Calculated properties

Formula & Symmetry & Case & Theory & Rise of the phonon-limited resistivity with temperature at 300 K in r2SCAN, with any correction for spin-orbit coupling [% per K] \\
\hline
trigonal HfSc$_{2}$N$_{3}$ & P-3m1 & spin-orbit: if heavy & Ziman's formula (on r2SCAN's electron-phonon coupling, with PBEsol's spin-orbit correction) & 0.493 \\